At the HSE level, BaCaAl4O8 [Imm2] shows a calculated smallest direct gap of 6.67 eV, a density of 3.72 g/cm^3 and an energy relative to competing phases of -9 meV per atom.
At the r²SCAN+U level, monoclinic Ca₂FeO₄ [C2/m] shows a calculated smallest direct gap of 1.82 eV.
At the r²SCAN level, cubic perovskite AlLaO₃ shows a calculated smallest direct gap of 4.14 eV. When AlLaO3 (perovskite, R-3c) is measured, the band gap is 5.6 eV.
According to HSE, SbAsO4 [P21/m] has a calculated smallest direct gap of 5.03 eV, a density of 4.43 g/cm^3 and an energy relative to competing phases of -1 meV per atom.
At the HSE level, triclinic I₁₀NiY₆ [P1̄] shows a calculated smallest direct gap of 0.98 eV.
According to r²SCAN+U+rVV10, cubic Br₈Na₆V [Fm3̄m] has a calculated smallest direct gap of 3.16 eV.
According to HSE, trigonal MgNb₂O₉Sr₃ [P3̄m1] has a calculated smallest direct gap of 4.49 eV.
According to HSE, triclinic BeBiF₇Hg₂ [P1] has a calculated smallest direct gap of 4.15 eV, a calculated band gap with SOC of 3.86 eV, a density of 6.98 g/cm^3 and an energy relative to competing phases of 16 meV per atom.
According to HSE, orthorhombic BrHg₂Sb [Pmma] has a calculated smallest direct gap of 1.06 eV.
At the r²SCAN level, Na2SiTe4 [P-1] shows a calculated smallest direct gap of 1.74 eV.
At the HSE level, monoclinic K₆O₇Ti₂ [P2₁/c] shows a calculated smallest direct gap of 5.13 eV.
At the r²SCAN level, rhombohedral ClNbSe [R3m] shows a calculated smallest direct gap of 1.41 eV.
According to HSE, monoclinic Bi₂Br₂CdSe₃ [C2/m] has a calculated smallest direct gap of 1.60 eV.
According to r²SCAN0, tetragonal BeF₄Mg [I4₁/a] has a calculated smallest direct gap of 11.75 eV, a density of 3.43 g/cm^3 and an energy relative to competing phases of 85 meV per atom.
According to HSE, orthorhombic CuInS₃Sr [Cmcm] has a calculated smallest direct gap of 1.64 eV.
According to r²SCAN+rVV10, monoclinic CaNa₂S₄Si [Pc] has a calculated smallest direct gap of 3.47 eV.
According to r²SCAN, tetragonal Ag₅Cs₁₀F₁₆ [I4/m] has a calculated smallest direct gap of 0.74 eV.
According to GGA-PBE, monoclinic F₁₃Hf₂Rb₂Tl₃ [C2/m] has a calculated smallest direct gap of 4.70 eV.
At the HSE level, LiAuS [Fddd] shows a calculated smallest direct gap of 2.09 eV.
According to r²SCAN+D4, trigonal CdN₂Zr [P3m1] has a calculated smallest direct gap of 1.70 eV.
According to HSE, hexagonal HHf₂NbS₆ [P6₃/mmc] has a calculated smallest direct gap of 2.13 eV.
At the HSE level, SeZn shows a calculated smallest direct gap of 2.33 eV, a density of 5.17 g/cm^3 and an energy relative to competing phases of -540 meV per atom. In experiments on it, the band gap is 2.8 eV (cubic) and the density is 5.27 g/cm³ (300 K).
According to HSEsol, cubic ClInO [P2₁3] has a calculated smallest direct gap of 2.85 eV, a density of 5.80 g/cm^3 and an energy relative to competing phases of 150 meV per atom. As measured, ClInO (Pmmn) has a density of 4.64 g/cm³.
At the r²SCAN level, monoclinic AgBr₅La₂Se [Pm] shows a calculated smallest direct gap of 2.87 eV.